DFT results

## orthorhombic SrPdIn4 (Cmcm)
r2SCAN results
elastic constant C44: 26.7 GPa
elastic constant C55: 41.4 GPa
elastic constant C66: 25.1 GPa

## orthorhombic Ba2GeS4 (Pnma), p-type carriers
r2SCAN + spin-orbit coupling results
S at carrier concentration 1e+18 cm⁻³ and T = 600 K: 700 μV K⁻¹
S at carrier concentration 1e+19 cm⁻³ and T = 600 K: 502 μV K⁻¹
S at carrier concentration 1e+20 cm⁻³ and T = 600 K: 309 μV K⁻¹
S at carrier concentration 1e+21 cm⁻³ and T = 600 K: 136 μV K⁻¹

## triclinic LAMOX (P1)
r2SCAN results
maximum polar-mode LO frequency ω_LO: 956 cm⁻¹

## V2OF7 (Cm)
r2SCAN+U+rVV10 results
V 3d orbital occupancy per atom: 2.7
band center ε_3d − E_VBM of occupied V states: -4.50 eV
O 2p orbital occupancy per atom: 4.4
band center ε_2p − E_VBM of occupied O states: -3.03 eV
F 2p orbital occupancy per atom: 5.5
band center ε_2p − E_VBM of occupied F states: -4.22 eV

## orthorhombic potassium thioarsenate (Pnma)
r2SCAN+rVV10 results
enthalpy of formation: -1.06 eV/atom

## rutile germanium dioxide (P42/mnm), Al-on-Ge substitution
r2SCAN with HSE06 band edges results
remark: further charges may be stable
ZPL energy for electron capture by the 0 charge state: 3.05 eV
structural relaxation energy after a defect of charge 0 captures an electron: 1.03 eV
avg. phonon energy (e⁻ capture at q = 0): 67 meV
Huang–Rhys factor S (lower bound, electron capture, q = 0): 15.3
classical NMP barrier (e⁻ capture, initial charge state 0): 0.99 eV
photoluminescence peak energy for radiative recombination of a conduction-band electron with the defect in charge state 0: 2.02 eV

## cubic CaIr4As12 (Im-3)
HSE06 results
computed E_g (with SOC): 0.00 eV

## W3MoS3Se5 (P3m1), at 1.5 GPa
r2SCAN+rVV10 results
computed band gap: 0.64 eV

## antiperovskite Fe3AgN
r2SCAN results
average Bader volume per Fe atom: 10.7 Å3
average Bader volume per Ag atom: 17.4 Å3
average Bader volume per N atom: 8.9 Å3

## monoclinic Sr3Er2Ru12O36 (Pm)
r2SCAN results
remark: 4f moments left out
maximum magnetic moment on an individual atom: 1.17 Bohr magnetons
volume magnetization μ_0M: 0.00 T

## YSc3O6 (Ia-3), Zr on Sc's site, in the growth that favours it most
r2SCAN with HSE06 band edges results
remark: further charges may be stable
defect formation energy at mid-gap: -1.53 eV

## tetragonal tantalum phosphide (I41md), uniaxially strained by -3.6% along [001], zero transverse strain
PET-MAD-S 1.6 (machine-learned potential) results
lowest zone-center optical phonon frequency (negative if imaginary): 139.3 cm⁻¹

## cubic MgLu2Zn (Fm-3m)
optB86b-vdW results
enthalpy of formation: -0.14 eV/atom

## rhombohedral HgCd2S2Se (R3m)
r2SCAN results
enthalpy of formation: -0.62 eV/atom

## orthorhombic Y3Os8B6 (Fmmm)
r2SCAN results
Y 4d PDOS at E_F (states/eV/Y atom): 0.29
Os 5d PDOS at E_F (states/eV/Os atom): 1.05
B 2p PDOS at E_F (states/eV/B atom): 0.15

## zircon-type scandium phosphate, p-type carriers
r2SCAN + spin-orbit coupling results
largest ratio of power factor to scattering time at room temperature: 9.4 ×10¹⁰ W/(m K² s)
largest ratio of power factor to scattering time at 600 K: 32 ×10¹⁰ W/(m K² s)
largest ratio of power factor to scattering time at 900 K: 52 ×10¹⁰ W/(m K² s)

## tetragonal Ca2As (I4/mmm), p-type carriers
HSE06 + spin-orbit coupling results
largest ratio of power factor to scattering time at room temperature: 14 ×10¹⁰ W/(m K² s)
largest ratio of power factor to scattering time at 600 K: 21 ×10¹⁰ W/(m K² s)
largest ratio of power factor to scattering time at 900 K: 24 ×10¹⁰ W/(m K² s)

## orthorhombic K2BC3N3 (Fdd2)
r2SCAN results
CBM effective mass: 5.20 m₀

## Eu2Sc2Sn2O (I4/mmm)
r2SCAN results
maximum ρλ over the transport axes: 190 ×10⁻¹⁶ Ω m²
transport spin polarization: -18 %

## monoclinic Sr2CaWO6, Sr vacancy defect
r2SCAN with HSE06 band edges results
ZPL energy for electron capture by the -1 charge state: 3.04 eV
structural relaxation energy after a defect of charge -1 captures an electron: 1.62 eV
avg. phonon energy (e⁻ capture at q = -1): 54 meV
Huang–Rhys factor S (lower bound, electron capture, q = -1): 29.9
classical NMP barrier (e⁻ capture, initial charge state -1): 0.31 eV
photoluminescence peak energy for radiative recombination of a conduction-band electron with the defect in charge state -1: 1.43 eV

## hexagonal TaNb3Te8 (P-6m2)
r2SCAN+rVV10 results
density of states at the Fermi level: 0.45 per eV per atom

## Hg2CdSeS2 (Cmc21)
r2SCAN + spin-orbit coupling results
remark: The undoped crystal's own electrons and holes change the coefficient by 10 μV/K or more up to 10¹⁹ per cm³ at 600 K and up to 10²⁰ at 900 K, and the second set's often at heavier doping and lower temperature too. Those values, of which some even have their sign reversed, hang on the gap, and on giving electrons and holes the same relaxation time. r2SCAN usually makes a gap too narrow. HSE06 gives these bands a gap of 0.79 eV
n_i(300 K): 1.3e+16 per cm³
n_i(600 K): 6.3e+17 per cm³
n_i(900 K): 3.1e+18 per cm³

## rhombohedral V6Ni7 (R-3m)
r2SCAN results
maximum ρλ over the transport axes: 15.4 ×10⁻¹⁶ Ω m²
transport spin polarization: 22 %

## monoclinic YAg(CO3)2 (C2/c), p-type carriers
HSE06 + spin-orbit coupling results
remark: The holes are so heavy that they may hop rather than move in bands, which the calculation assumes
largest ratio of power factor to scattering time at room temperature: 6.5 ×10¹⁰ W/(m K² s)
largest ratio of power factor to scattering time at 600 K: 5.8 ×10¹⁰ W/(m K² s)
largest ratio of power factor to scattering time at 900 K: 4.6 ×10¹⁰ W/(m K² s)